* ordered LaGa0.5Al1.5 (No. 25): r²SCAN E above hull 15 meV atom⁻¹, cohesive energy 4.18 eV per atom, Fermi-level density of states 0.51 per eV per atom, unrenormalised electronic heat capacity coefficient 3.60 mJ/(mol K²), calculated density 4.70 g cm⁻³
* Co3 Ni1 Sb12 (No. 148): r²SCAN E above hull 11 meV atom⁻¹, cohesive energy 3.22 eV per atom, Fermi-level density of states 0.29 per eV per atom, unrenormalised electronic heat capacity coefficient 10.9 mJ/(mol K²), calculated density 7.50 g cm⁻³, E_form (SOC) -0.128 eV per atom
* SrLaY2Fe (P4/mmm): r²SCAN E above hull 193 meV atom⁻¹, cohesive energy 3.54 eV per atom, Fermi-level density of states 0.81 per eV per atom, unrenormalised electronic heat capacity coefficient 9.50 mJ/(mol K²), calculated density 4.48 g cm⁻³
* Br8 Cs2 In3 (No. 12): r2SCAN+rVV10 E above hull 75 meV atom⁻¹, cohesive energy 2.89 eV per atom, Fermi-level density of states 0.17 per eV per atom, unrenormalised electronic heat capacity coefficient 5.3 mJ/(mol K²), calculated density 4.51 g cm⁻³
* Cu2 Ni5 (No. 12): PBEsol+DMFT Sommerfeld coefficient γ 92.05 mJ/(mol K²)
* As1 Lu1 Pt1 (No. 194): r²SCAN E above hull 54 meV atom⁻¹, cohesive energy 5.56 eV per atom, Fermi-level density of states 0.20 per eV per atom, unrenormalised electronic heat capacity coefficient 1.44 mJ/(mol K²), calculated density 12.78 g cm⁻³, E_form (SOC) -1.244 eV per atom
* Al1 Pd2 Pt1 (No. 123): PBEsol+DMFT Sommerfeld coefficient γ 6.176 mJ/(mol K²)
* amorphous 61HfO2-39BaO (mol%): r2SCAN+rVV10 (remark: a learned potential made the glass) lattice vibrational entropy at room temperature 3.01 k_B per atom, zero-point vibrational energy 57.8 meV atom⁻¹
* Ag4 Al3 (No. 71): r²SCAN E above hull 11 meV atom⁻¹, cohesive energy 3.22 eV per atom, Fermi-level density of states 0.24 per eV per atom, unrenormalised electronic heat capacity coefficient 3.99 mJ/(mol K²), calculated density 7.44 g cm⁻³
* La2CoSn (R3m), -1.6% biaxial strain in the (11-20) plane: PBEsol+DMFT Sommerfeld coefficient γ 14.792 mJ/(mol K²)
* P12 Rh19 Y5 (No. 189): r²SCAN E above hull 7 meV atom⁻¹, cohesive energy 5.69 eV per atom, Fermi-level density of states 0.74 per eV per atom, unrenormalised electronic heat capacity coefficient 62.6 mJ/(mol K²), calculated density 8.57 g cm⁻³
* Ti2AlC MAX phase (P63/mmc): PBEsol+DMFT Sommerfeld coefficient γ 3.300 mJ/(mol K²) [measured: Sommerfeld coefficient = 4.6 mJ/(mol K²) (MAX phase, low-temperature heat capacity)]
* Al1 Pd8 V2 (No. 12): r²SCAN E above hull 49 meV atom⁻¹, cohesive energy 4.54 eV per atom, Fermi-level density of states 0.74 per eV per atom, unrenormalised electronic heat capacity coefficient 19.2 mJ/(mol K²), calculated density 10.14 g cm⁻³
* ordered Hf2.5Ti0.5In (No. 139): r²SCAN E above hull 45 meV atom⁻¹, cohesive energy 5.30 eV per atom, Fermi-level density of states 0.81 per eV per atom, unrenormalised electronic heat capacity coefficient 7.64 mJ/(mol K²), calculated density 11.32 g cm⁻³, E_form (SOC) -0.144 eV per atom
* Ag9 Ga2 Sr1 (No. 141): r2SCAN, harmonic, at constant volume harmonic vibrational heat capacity at 298 K calculated with r2SCAN 293 J/(mol K)
* AgTeS2 (Pmn21): r2SCAN+rVV10 E above hull 54 meV atom⁻¹, cohesive energy 2.97 eV per atom, Fermi-level density of states 0.17 per eV per atom, unrenormalised electronic heat capacity coefficient 1.64 mJ/(mol K²), calculated density 5.19 g cm⁻³, E_form (SOC) -0.010 eV per atom